Simulation summary

According to DFT (LDA), rhombohedral La2RuSe in R-3m, No. 166 has a volume of the unit cell (hexagonal axes, 12 atoms) of 311.6 Å³ and a volume per atom of 25.97 Å³.
According to rVV10, monoclinic C18H10Cl2Sb2O4 in P21/c, No. 14 has a unit-cell volume of 849.3 Å³ and a number of atoms in the cell of 72.
According to hybrid DFT (HSE06), AgSbSe2 in R-3m has a cell volume V (hexagonal axes) of 286.4 Å³ and a number of atoms in the cell of 12.
At the DFT (r2SCAN) level, monoclinic Sc2Ge2O7 (scandium pyrogermanate) in P21/c, No. 14 shows a unit cell volume of 546.5 Å³, a number of formula units Z of 4 and a volume per atom of 12.42 Å³.
At the r2SCAN+D3(BJ) level, tetragonal Rb2TeO4 (rubidium tellurate) in I4/mmm, No. 139 shows a unit cell volume of 222.3 Å³ and a number of formula units Z of 2.
According to DFT (r2SCAN), orthorhombic ScAsTe in Pnma, No. 62 has a unit-cell volume (Z = 4) of 270.0 Å³.
According to PW91, cubic WMn2Al in Fm-3m, No. 225 has a conventional cell volume (Z = 4) of 205.3 Å³ and a volume per atom of 12.83 Å³.
At the DFT (r2SCAN) level, tetragonal Sc(BF4)F2 in I-4, No. 82 shows a volume of the unit cell of 183.8 Å³, a number of formula units Z of 2 and a volume per atom of 11.49 Å³.
According to r2SCAN+U, tetragonal Ba3CrO5 in I4/mcm, No. 140 has a unit-cell volume (Z = 4) of 622.1 Å³.
According to hybrid DFT (HSE06), tetragonal LaTiIr2Ga in I-4m2, No. 119 has a conventional cell volume (Z = 2) of 191.9 Å³ and a volume per atom of 19.20 Å³.
According to GFN1-xTB (tight binding), orthorhombic In4N3As in Amm2, No. 38 has a unit cell volume (16 atoms) of 310.4 Å³ and a volume per atom of 19.40 Å³.
According to DFT-PBEsol, B1 lead(II) selenide has a volume of the conventional unit cell (Z = 4) of 226.7 Å³.
At the PBE+D3(BJ) level, γ-gallium(II) selenide shows a volume of the conventional unit cell (hexagonal axes, 12 atoms) of 294.4 Å³.
At the DFT (r2SCAN) level, cubic barium tin oxide shows a unit cell volume (5 atoms) of 71.20 Å³ and a volume per atom of 14.24 Å³.
At the r2SCAN+rVV10 level, monoclinic Sn2SeS3 in C2, No. 5 (remark: doubtful: it relaxed to a cell whose proportions differ from the given one's by over 8%) shows a volume of the conventional unit cell of 335.4 Å³ and a number of atoms in the cell of 12.
At the r2SCAN+rVV10 level, Au3SeF in P3m1 shows a cell volume (5 atoms) of 136.2 Å³.
According to DFT (r2SCAN), triclinic CsKFe2S4 in P-1, No. 2 has a volume of the conventional unit cell of 439.2 Å³ and a number of formula units Z of 2.
According to PET-OMat-S (machine-learned potential), rhombohedral Sr2Rh3Zn in R-3m, No. 166 has a unit cell volume (hexagonal axes, Z = 3) of 354.9 Å³ and a volume per atom of 19.72 Å³.
At the AM05 level, full-Heusler Co2TiGa shows a unit cell volume (16 atoms) of 189.8 Å³.
According to DFT (r2SCAN), monoclinic PbGeSi7C in Pm, No. 6 has a volume of the unit cell of 400.1 Å³ and a number of formula units Z of 2.
At the DFT (r2SCAN) level, tetragonal Zn6S3Se2Te in P-4m2, No. 115 shows a unit-cell volume of 263.9 Å³, a number of atoms in the cell of 12 and a volume per atom of 21.99 Å³.
At the AM05 level, alpha-copper indium diselenide shows a unit cell volume (16 atoms) of 388.6 Å³.
According to CHGNet 0.3.0 (machine-learned potential), tetragonal barium titanium oxide in P4mm, No. 99 has a cell volume V of 67.25 Å³, a number of atoms in the cell of 5 and a volume per atom of 13.45 Å³.
At the DFT-PBEsol level, cubic TaNi2Sn in Fm-3m, No. 225 shows a conventional cell volume (16 atoms) of 228.4 Å³ and a volume per atom of 14.28 Å³.
According to DFT-PBEsol, La2CoTi3O10 in I-4m2 has a unit cell volume (Z = 2) of 385.1 Å³.
At the PET-MAD-S 1.6 (machine-learned potential) level, Cs4Au4I7Br5 in Cmm2 shows a cell volume of 1553 Å³ and a number of formula units Z of 2.
At the r2SCAN+rVV10 level, monoclinic MgBr2·9H2O in C2/c, No. 15 shows a cell volume of 1164 Å³ and a number of atoms in the cell of 120.
At the BEEF-vdW level, orthorhombic W5Ag in Cmmm, No. 65 shows a unit cell volume (Z = 2) of 198.4 Å³.
At the rev-vdW-DF2 level, orthorhombic PbO (lead monoxide) in Cmce, No. 64 shows a conventional cell volume (Z = 8) of 305.1 Å³ and a volume per atom of 19.07 Å³.
According to DFT (r2SCAN), monoclinic CaBi2O4 in C2/c, No. 15 has a unit-cell volume of 1978 Å³ and a number of atoms in the cell of 112.
According to hybrid DFT (HSE06), γ-magnesium orthogermanate has a cell volume (Z = 8) of 559.9 Å³.
According to DFT (r2SCAN), orthorhombic Cu5Au in Cmmm, No. 65 has a conventional cell volume (12 atoms) of 150.2 Å³ and a volume per atom of 12.52 Å³.